compound	symmetry	system	functional	atomic volume [Å³ per atom]
AgCuSb	F-43m	-4.5% biaxial strain in the (001) plane	DFT-PBEsol	18.5
tetragonal IrNiCuAlGa2	I4mm	-	DFT (r2SCAN)	12.9
rhombohedral ScSbPo3	R3m	-	HSE06+D3	31.0
monoclinic HfMoO4	P21/c	-	r2SCAN+U	10.7